crystal  symmetry  functional  result
NaTlSe2  R-3m, #166  DFT-PBEsol  unit cell volume (hexagonal axes) 299.5 Å³; number of atoms in the cell 12
InGaSe2Te  P3m1, #156  r2SCAN+D3(BJ)  unit cell volume (15 atoms) 381.2 Å³; volume per atom 25.41 Å³
LiAgCu  P3m1, #156  DFT (LDA)  unit cell volume 40.48 Å³; number of formula units Z 1
Rh2NiAgAl12  I4/mmm, #139  DFT-r2SCAN  volume of the conventional unit cell 478.2 Å³; number of formula units Z 2
CsLi2F3  I4/mmm, #139  SevenNet-l3i5 (machine-learned potential)  unit-cell volume 170.1 Å³; number of atoms in the cell 12
SrCaMgTe3  C2/c, #15  r2SCAN+SOC  unit cell volume (24 atoms) 773.5 Å³
IrAl7  Pmmm  HSE12s  unit-cell volume 121.4 Å³; number of formula units Z 1
wurtzite AlN  P63mc  DFT-r2SCAN  conventional cell volume 41.54 Å³; number of formula units Z 2